r2SCAN+U gives K₇CuTa₈O₂₄ (P4mm, No. 99) a cell volume V (40 atoms) of 508.0 Å³. DFT (r2SCAN) gives CdRh₂S₄ (Fd-3m, No. 227) a cell volume V (Z = 8) of 1061 Å³. r2SCAN+rVV10 predicts that NiGeTe (Pca21) has a cell volume V (12 atoms) of 220.3 Å³. PET-OMat-S (machine-learned potential) gives Y₂Zn₂Al (P4/mbm, No. 127) a cell volume V of 217.9 Å³ and a number of atoms in the cell of 10.